With r2SCAN, we obtain for La2CoRhSi4 [Amm2] a volume of the conventional unit cell of 297.8 Å³ and a number of atoms in the cell of 16.
With PBE+D3(BJ), we obtain for ordered HfSTe0.5Se0.5 [Pm] a volume of the conventional unit cell (6 atoms) of 148.0 Å³.
With r2SCAN, we obtain for Sc2Ir3RuAs4 [C222] a volume of the conventional unit cell (20 atoms) of 337.5 Å³ and a volume per atom of 16.87 Å³.
With PBEsol, we obtain for Ir2Si [P63/mmc] a volume of the conventional unit cell of 80.89 Å³ and a number of atoms in the cell of 6.